DFT results

We ran DFT-r2SCAN on Ba7 Ge9 In4 (space group Fmm2) and found that its Ba-5d N(EF) per eV per Ba atom is 0.61, its In-5s N(EF) per eV per In atom is 0.070, its In-5p N(EF) per eV per In atom is 0.23, its Ge-4s N(EF) per eV per Ge atom is 0.038 and its Ge-4p N(EF) per eV per Ge atom is 0.43.
When Zn1 Zr2 (space group I4/mcm) is calculated with DFT-r2SCAN, the Zr-4d N(EF) per eV per Zr atom is 0.90 and the Zn-3d N(EF) per eV per Zn atom is 0.012.
When Al3 Cu2 Hf3 Ir1 (space group P-62m) is calculated with DFT-r2SCAN, the Hf-5d N(EF) per eV per Hf atom is 0.98, the Ir-5d N(EF) per eV per Ir atom is 0.39, the Cu-3d N(EF) per eV per Cu atom is 0.18 and the Al-3p N(EF) per eV per Al atom is 0.40.
We ran DFT-r2SCAN on Zr4Al2S (space group C2/m) and found that its Zr-4d N(EF) per eV per Zr atom is 0.93, its Al-3p N(EF) per eV per Al atom is 0.20 and its S-3p N(EF) per eV per S atom is 0.047.
When Au3 Cs4 Tl1 (space group Pmm2) is calculated with DFT-r2SCAN, the Au-5d N(EF) per eV per Au atom is 0.025, the Tl-6s N(EF) per eV per Tl atom is 0.033 and the Tl-6p N(EF) per eV per Tl atom is 1.70.
When Al1 Mo1 Nb1 Ti1 (space group P4mm) is calculated with DFT-r2SCAN, the Ti-3d N(EF) per eV per Ti atom is 0.39, the Nb-4d N(EF) per eV per Nb atom is 0.59, the Mo-4d N(EF) per eV per Mo atom is 0.24 and the Al-3p N(EF) per eV per Al atom is 0.17.
We ran DFT-r2SCAN on MnTi3Te6 (space group R-3) and found that its Mn-3d N(EF) per eV per Mn atom is 0.21, its Ti-3d N(EF) per eV per Ti atom is 1.26, its Te-5s N(EF) per eV per Te atom is 0.004 and its Te-5p N(EF) per eV per Te atom is 0.12.
When Au6 Bi2 Ge1 (space group P-3m1) is calculated with DFT-r2SCAN, the Au-5d N(EF) per eV per Au atom is 0.088, the Ge-4s N(EF) per eV per Ge atom is 0.13, the Ge-4p N(EF) per eV per Ge atom is 0.42, the Bi-6s N(EF) per eV per Bi atom is 0.011 and the Bi-6p N(EF) per eV per Bi atom is 0.50.
When Mo2Cr (space group Cmcm) is calculated with DFT-r2SCAN, the Mo-4d N(EF) per eV per Mo atom is 0.31 and the Cr-3d N(EF) per eV per Cr atom is 0.36.
When Ba2PdAuP2 (space group P-6m2) is calculated with r²SCAN+rVV10, the Ba-5d N(EF) per eV per Ba atom is 0.10, the Pd-4d N(EF) per eV per Pd atom is 0.23, the Au-5d N(EF) per eV per Au atom is 0.082 and the P-3p N(EF) per eV per P atom is 0.28.
When CsCl-type LuAu is calculated with DFT-r2SCAN, the Lu-5d N(EF) per eV per Lu atom is 0.53, the Lu-4f N(EF) per eV per Lu atom is 0.001 and the Au-5d N(EF) per eV per Au atom is 0.072.
When Se6 Tl2 U2 Zr1 (space group C2/m) is calculated with r²SCAN+rVV10, the Tl-6s N(EF) per eV per Tl atom is 0.00, the Tl-6p N(EF) per eV per Tl atom is 0.004, the U-6d N(EF) per eV per U atom is 0.028, the U-5f N(EF) per eV per U atom is 0.25, the Zr-4d N(EF) per eV per Zr atom is 0.054 and the Se-4p N(EF) per eV per Se atom is 0.015.
When Nb2 Ta1 W1 (space group Fm-3m) is calculated with DFT-r2SCAN, the Ta-5d N(EF) per eV per Ta atom is 1.06, the Nb-4d N(EF) per eV per Nb atom is 0.85 and the W-5d N(EF) per eV per W atom is 0.70.
We ran DFT-r2SCAN on Sc4Ni2PtAu (space group R-3m) and found that its Sc-3d N(EF) per eV per Sc atom is 0.50, its Ni-3d N(EF) per eV per Ni atom is 0.44, its Pt-5d N(EF) per eV per Pt atom is 0.14 and its Au-5d N(EF) per eV per Au atom is 0.096.
When Ir2 La1 Sc1 Ta1 (space group I-4m2) is calculated with DFT-r2SCAN, the La-5d N(EF) per eV per La atom is 0.93, the La-4f N(EF) per eV per La atom is 0.067, the Sc-3d N(EF) per eV per Sc atom is 0.50, the Ta-5d N(EF) per eV per Ta atom is 1.02 and the Ir-5d N(EF) per eV per Ir atom is 0.23.
When Ga5 Ir2 Sr1 (space group Immm) is calculated with DFT-r2SCAN, the Sr-4d N(EF) per eV per Sr atom is 0.29, the Ir-5d N(EF) per eV per Ir atom is 0.51, the Ga-4s N(EF) per eV per Ga atom is 0.039 and the Ga-4p N(EF) per eV per Ga atom is 0.32.